Simulation summary

crystal; space group; theory; result
norsethite barium magnesium carbonate; #167; r2SCAN; "rms displacement at 298 K (O, c) 0.149 Å; rms displacement at 298 K (O, perpendicular to c) 0.133 Å"
rhombohedral zinc cyanamide; #166; r2SCAN; "rms displacement at 298 K (Zn, c) 0.085 Å; rms displacement at 298 K (Zn, perpendicular to c) 0.094 Å; rms displacement at 298 K (C, c) 0.069 Å; rms displacement at 298 K (C, perpendicular to c) 0.091 Å; rms displacement at 298 K (N, c) 0.072 Å; rms displacement at 298 K (N, perpendicular to c) 0.107 Å"
tetragonal Na3CoO2; #136; r2SCAN; "rms displacement at 298 K (Na, c) 0.154 Å; rms displacement at 298 K (Na, perpendicular to c) 0.145 Å; rms displacement at 298 K (Co, c) 0.104 Å; rms displacement at 298 K (Co, perpendicular to c) 0.106 Å; rms displacement at 298 K (O, c) 0.117 Å; rms displacement at 298 K (O, perpendicular to c) 0.115 Å"
monoclinic InTeBr; #14; r2SCAN+rVV10; "rms displacement at 298 K (Br, a) 0.194 Å; rms displacement at 298 K (Br, b) 0.169 Å; rms displacement at 298 K (Br, c) 0.215 Å"
monoclinic La2AgS4; #14; r2SCAN; "rms displacement at 298 K (S, a) 0.103 Å; rms displacement at 298 K (S, b) 0.107 Å; rms displacement at 298 K (S, c) 0.111 Å"
BeSnAsP; I212121; r2SCAN; "rms displacement at 298 K (As, a) 0.083 Å; rms displacement at 298 K (As, b) 0.082 Å; rms displacement at 298 K (As, c) 0.082 Å; rms displacement at 298 K (P, a) 0.082 Å; rms displacement at 298 K (P, b) 0.083 Å; rms displacement at 298 K (P, c) 0.083 Å"
hexagonal molybdenum dinitride; #187; r2SCAN; "rms displacement at 298 K (Mo, c) 0.035 Å; rms displacement at 298 K (Mo, perpendicular to c) 0.039 Å; rms displacement at 298 K (N, c) 0.046 Å; rms displacement at 298 K (N, perpendicular to c) 0.056 Å"
monoclinic K3GdV2O8; #11; r2SCAN; "rms displacement at 298 K (K, a) 0.114 Å; rms displacement at 298 K (K, b) 0.158 Å; rms displacement at 298 K (K, c) 0.132 Å; rms displacement at 298 K (Gd, a) 0.095 Å; rms displacement at 298 K (Gd, b) 0.089 Å; rms displacement at 298 K (Gd, c) 0.083 Å"